| Compound | Space group | System | Functional | Remark | Work function [eV] |
|---|---|---|---|---|---|
| CaPtSn | Pnma | (101) surface | r2SCAN | - | 3.10 |
| Co2Ir3 | R-3m | (0001) surface, Ir-terminated, with Co, Ir and Co beneath | r2SCAN | - | 5.40 |
| Rb3Au7 | Cmmm | (010) surface, ending in 2 Au over Rb | r2SCAN | - | 3.96 |
| Ti2FeIr | P4/mmm | (110) surface, 8.4 Å film | PBEsol | - | 4.50 |
| PdCu4 | C2/m | (010) surface, 3.7 Å film | r²SCAN+rVV10 | doubtful | 4.84 |
| cubic Laves phase NbCo2 | - | (100) surface, terminated by 2 Co, with Nb beneath | r2SCAN | - | 4.21 |
| TmNiGe | Pnma | (101) surface, Tm2NiGe-terminated, with NiGe beneath | r2SCAN | - | 3.18 |
| La3InB | Pm-3m | (110) surface, terminated by half a plane of La, with LaInB beneath | r2SCAN | - | 2.26 |
| Sm3TiSb5 | P6_3/mcm | (11-20) surface | r2SCAN | - | 3.66 |
| Nb10Si6C | P-31m | (0001) surface, Nb3Si3-terminated, with Nb2C beneath | r2SCAN | - | 4.29 |
| La3Mg7Tl4 | Immm | (130) surface | r2SCAN | - | 3.61 |
| Ni2Pd3 | I4/mmm | (310) surface | r2SCAN | - | 4.62 |
| La3Ni2P2N3 | I4/mmm | (101) surface, La-terminated, with N and La beneath | r2SCAN | - | 2.20 |
| Ni6Si2B | P-62m | (10-10) surface, no spin | r2SCAN | - | 5.02 |
| SbTeSe | C2/m | (100) surface, 18.8 Å film | HSE06 | doubtful | 5.55 |
| Nb35WN18 | Cm | (010) surface | r2SCAN | - | 3.89 |